compound & space group & system & theory & result \\
\hline
Li4P4O8N4H4·4H2O & P-1 & electrons & HSE06 + spin-orbit coupling & thermoelectric power (TEP) at 900 K with doping of 1e+18 per cubic centimetre -569 μV/K; thermoelectric power (TEP) at 900 K with doping of 1e+19 per cubic centimetre -372 μV/K; thermoelectric power (TEP) at 900 K with doping of 1e+20 per cubic centimetre -184 μV/K \\
orthorhombic Cu1 Ru1 Zr3 & Cmcm & - & r²SCAN & density of states at the Fermi level 0.82 per eV per atom \\
GaTeCl & Pnnm & interstitial H, in the growth that favours it most & r2SCAN+rVV10 with HSE06 band edges & charge-state +1 formation energy (E$_F$ at the VB maximum) 0.27 eV; charge-state -1 formation energy (E$_F$ at the VB maximum) 3.70 eV \\
monoclinic In1 Se3 Te1 (100) surface & P2$_1$/m & outermost layer Se, subsurface Te, Se and In & r2SCAN+rVV10 & workfunction 5.46 eV \\